DFT results

compound  space group  method  result
LaAuOS  Cmme, #67  DFT (LDA)  volume of the unit cell 293.0 Å³; number of formula units Z 4
CuCoSe2Br4  Fdd2, #43  r²SCAN+rVV10  volume of the conventional unit cell 1526 Å³; number of atoms in the cell 64